DFT results

monoclinic Nb$_{4}$Mo$_{2}$C$_{3}$As$_{3}$ (#15) by r2SCAN → bulk resistivity times mean free path along the axis where the product is largest 23.4 ×10⁻¹⁶ Ω m²
Mg(0001)/InP(111)B stack by r²SCAN+rVV10 (remark: this method failed a lab check: work of separation) → separation work 1.47 J/m2